trigonal Mo2 S1 Te3 (P-3m1), -3% biaxial strain in the (0001) plane
functional: BEEF-vdW
lowest Γ-point phonon frequency excluding acoustic modes (imaginary reported as negative): 13.18 1/cm

trigonal Ge3 S4 Se2 Sn3 (P3m1)
functional: PBEsol
lowest Γ-point phonon frequency excluding acoustic modes (imaginary reported as negative): -57.10 1/cm

tetragonal As4 Ge1 Mg2 Sn1 (I-4), on the lattice of Cd2SnGeAs4
functional: PET-MAD-S 1.6 (machine-learned potential)
lowest Γ-point phonon frequency excluding acoustic modes (imaginary reported as negative): 76.86 1/cm

tetragonal Ba1 Ga3 Mg1 (I-4m2)
functional: PET-MAD-S 1.6 (machine-learned potential)
lowest Γ-point phonon frequency excluding acoustic modes (imaginary reported as negative): 76.51 1/cm

triclinic C₂₈H₁₂F₄N₄O₂S₂ (P-1), at 1 GPa
functional: PET-MAD-S 1.6+D3(BJ) (machine-learned potential)
lowest Γ-point phonon frequency excluding acoustic modes (imaginary reported as negative): 47.55 1/cm

trigonal K3 Mo1 Na1 O8 W1 (P3m1), +1% uniaxial strain along [11-20]
functional: r2SCAN
lowest Γ-point phonon frequency excluding acoustic modes (imaginary reported as negative): 13.05 1/cm

Sc3Ag2Zn3 (P-62m)
functional: PET-OMAD-S (machine-learned potential)
lowest Γ-point phonon frequency excluding acoustic modes (imaginary reported as negative): 35.45 1/cm

rhombohedral Be2 Se4 Te1 Zn3 (R3m)
functional: PBEsol
lowest Γ-point phonon frequency excluding acoustic modes (imaginary reported as negative): 39.59 1/cm
orientationally averaged electronic relative permittivity εr,∞: 7.150
average lattice thermal conductivity at 300 K: 16.03 W/(m·K)
κph(300 K) perpendicular to the c axis: 18.49 W/(m·K)
κl,avg (300 K, no isotope scattering): 17.21 W/(m·K)
zero-frequency electronic refractive index (directional average): 2.674

tetragonal Ba3 Cu2 O5 S2 Sc2 (I4/mmm), -2.25% uniaxial strain along [001], other dimensions held
functional: PBEsol
lowest Γ-point phonon frequency excluding acoustic modes (imaginary reported as negative): 43.38 1/cm
orientationally averaged electronic relative permittivity εr,∞: 6.101
zero-frequency electronic refractive index (directional average): 2.470

Ga3B4P7 (I-4m2), at 3 GPa
functional: r2SCAN
lowest Γ-point phonon frequency excluding acoustic modes (imaginary reported as negative): 85.99 1/cm

Ti2VCu (P42/mmc)
functional: PET-MAD-S 1.6 (machine-learned potential)
lowest Γ-point phonon frequency excluding acoustic modes (imaginary reported as negative): 126.8 1/cm

tetragonal C1 In4 N2 O1 (I-42m)
functional: PBEsol
remark: metallic, and in good metals electrons carry most of the heat; the lattice part leaves out scattering by electrons, so may be too high
lowest Γ-point phonon frequency excluding acoustic modes (imaginary reported as negative): 106.0 1/cm
average lattice thermal conductivity at 300 K: 48.62 W/(m·K)
κph(300 K) perpendicular to the c axis: 49.48 W/(m·K)
lattice thermal conductivity in the c direction at 300 K: 46.90 W/(m·K)
κl,avg (300 K, no isotope scattering): 48.92 W/(m·K)